According to DFT (r2SCAN), scandium copper oxide (Sc4Cu2O) [#139] (remark: the magnetic order is undecided) has a net moment of 0.78 μB/formula unit.
According to r2SCAN+rVV10, CaBiPO4Cl2 [#2] has a magnetic moment per formula unit of 0.00 μB.
According to DFT (PBE), HTT NiLa2O4 (remark: other calculations of this phase find no net moment) has a net magnetic moment of 0.66 μB per formula unit.
According to DFT (PBE), the Ce-Re compound CeRe2 [#227] has a M_tot of 0.00 μB per formula unit.
At the DFT (r2SCAN) level, zirconium chromium aluminum carbide (ZrCr2AlC2) [#194] (remark: another spin order may be lower) shows a total spin moment of 3.90 μB/formula unit.
According to DFT (r2SCAN), La2O2CN2 [#12] has a magnetic moment of 0.00 μB/formula unit.
At the DFT (r2SCAN) level, Ti4Sb2O [#139] shows a total magnetic moment per formula unit of 0.00 μB.
According to DFT (r2SCAN), Fe2P [I4/mcm] (remark: another spin order may be lower) has a total spin moment per formula unit of 3.22 μB.